orthorhombic VLa3O6 in Cmc2_1 | HSE06 hybrid DFT | cell volume 636.4 Å³ | number of formula units Z 4 | volume per atom 15.91 Å³
tetragonal SrN2 in I4/mmm | PBE+D3(BJ) | cell volume V (Z = 2) 90.56 Å³
Al3B2As5 in Imm2 | DFT (PBEsol) | unit-cell volume 375.6 Å³ | number of formula units Z 2 | volume per atom 18.78 Å³
TiTa2O7 in Cm | r2SCAN meta-GGA | unit-cell volume 799.2 Å³ | number of atoms in the cell 60
trigonal Si2GeSn in P3m1 | r2SCAN meta-GGA | unit cell volume 191.6 Å³ | number of atoms in the cell 8 | volume per atom 23.96 Å³
antifluorite K2S | DFT-LDA | unit cell volume 373.6 Å³ | number of atoms in the cell 12
tetragonal AuNiIr4 in P4/mmm | MACE-MPA-0 (machine-learned potential) | cell volume V (Z = 1) 87.25 Å³ | volume per atom 14.54 Å³
monoclinic ZnCu6Ti in C2/m | r²SCAN+rVV10 | unit cell volume 193.8 Å³ | number of atoms in the cell 16
Ru3Al2Si2 in I4/mmm | r2SCAN meta-GGA | unit-cell volume (14 atoms) 182.8 Å³ | volume per atom 13.06 Å³
cubic YAgCs2Br6 in Fm-3m | r²SCAN+rVV10 | cell volume V (40 atoms) 1388 Å³
cubic Hg3PO4Br in P2_13 | SevenNet-0+D3(BJ) (machine-learned potential) | unit cell volume 608.0 Å³ | number of atoms in the cell 36
orthorhombic In2Sc3N5 in Immm | DFT-LDA | cell volume V 228.3 Å³ | number of formula units Z 2